Ti₃SSe₃Te₂ (space group P3m1, trigonal) | r²SCAN+D3(BJ) | unit cell volume (Z = 1) 209.2 Å³
In₃NAsSb (space group Cm, monoclinic) | r²SCAN | unit cell volume 309.9 Å³ | number of atoms in the cell 12
Al₅P₃AsSb (space group R3m, rhombohedral) | GFN1-xTB (tight binding) | unit cell volume (hexagonal axes) 662.2 Å³ | number of formula units Z 3
ScAuGe (space group P63mc) | r²SCAN+rVV10 | unit cell volume (6 atoms) 110.6 Å³
Li₄Mn₃O₈ (space group F222, orthorhombic) | r²SCAN | unit cell volume 512.4 Å³ | number of formula units Z 4
Pt₄Se₇Te (space group Cm, monoclinic) | PBEsol | unit cell volume 489.4 Å³ | number of formula units Z 2
K₂TcI₂Br₄ (space group C2/m, monoclinic) | r²SCAN+rVV10 | unit cell volume (Z = 2) 598.0 Å³
La₂Ag₃SnSe₆ (space group C2/m, monoclinic) | r²SCAN+rVV10 | unit cell volume 592.1 Å³ | number of atoms in the cell 24 | volume per atom 24.67 Å³
W2MoReS8 (space group P3m1) | GFN1-xTB (tight binding) (remark: doubtful: it relaxed to a cell whose proportions differ from the given one's by over 8%) | unit cell volume 207.3 Å³ | number of atoms in the cell 12
zinc-blende ZnS | HSEsol | unit cell volume 154.5 Å³ | number of formula units Z 4
CdGaON (space group Pca2₁, orthorhombic) | r²SCAN | unit cell volume (Z = 4) 214.7 Å³
Pd₅Mg (space group Cmmm, orthorhombic) | HSE06 | unit cell volume (12 atoms) 181.3 Å³ | volume per atom 15.10 Å³